Simulation summary

- Zn3Be12Cu8Zr2Sc4 (space group C2/m): DFT (r2SCAN) unit cell volume 719.8 Å³, number of formula units Z 2, volume per atom 12.41 Å³
- IrRhZnSn (space group F-43m): DFT-PBEsol unit cell volume (Z = 4) 239.3 Å³